DFT results

| Formula | Symmetry | Functional | Remark | Result |
|---|---|---|---|---|
| AgGe2O2(AsO4) | C2/c, no. 15 | r²SCAN shifted to the HSE06 gap | - | static refractive index n(0) 1.92; clamped-ion dielectric permittivity ε(∞) 3.68; real part of the complex refractive index at 589 nm 1.96; Δn (long-wavelength limit) 0.115; birefringence at 589 nm 0.126; Abbe number 29 |
| Ag(100) on an Al4CO4(010) substrate, fit 2 | - | r²SCAN+rVV10 | - | minimum interfacial distance 2.35 Å; interface dipole (ID) -0.438 eV |
| BiNbO4 | I41/a | HSE | doubtful: two programs disagree under PBEsol | E_form -2.18 eV per atom |
| NaAgAl2O4 | Pc, no. 7 | r²SCAN+rVV10 | - | E_form -2.48 eV per atom |